Calculated properties

H2MgO8Se2 in P21/c by r²SCAN → mean Bader charge (Mg) 1.79 e, mean Bader charge (H) 0.66 e, mean Bader charge (Se) 3.02 e, mean Bader charge (O) -1.14 e
CrIrO6Ti in P42nm by r²SCAN+U → mean Bader charge (Cr) 1.97 e, mean Bader charge (Ti) 2.41 e, mean Bader charge (Ir) 2.06 e, mean Bader charge (O) -1.07 e
IrZn2Si in P63/mmc by r²SCAN → mean Bader charge (Ir) -2.23 e, mean Bader charge (Zn) 0.47 e, mean Bader charge (Si) 1.28 e
Li2Pd5Sn in I4/mmm by r²SCAN → mean Bader charge (Li) 0.86 e, mean Bader charge (Pd) -0.48 e, mean Bader charge (Sn) 0.67 e
FeTaTe4 in C2/m by r²SCAN+rVV10 → mean Bader charge (Fe) 0.29 e, mean Bader charge (Ta) 1.34 e, mean Bader charge (Te) -0.41 e
Ge4Ni2Sc3 in C2/m by r²SCAN → mean Bader charge (Sc) 1.54 e, mean Bader charge (Ni) -0.48 e, mean Bader charge (Ge) -0.92 e
Br6PoTl2 in P21/c by r²SCAN+rVV10 → mean Bader charge (Tl) 0.72 e, mean Bader charge (Po) 1.64 e, mean Bader charge (Br) -0.51 e
Ba2O6ScU in Fm-3m by r²SCAN+U → mean Bader charge (Ba) 1.59 e, mean Bader charge (Sc) 2.10 e, mean Bader charge (U) 2.75 e, mean Bader charge (O) -1.34 e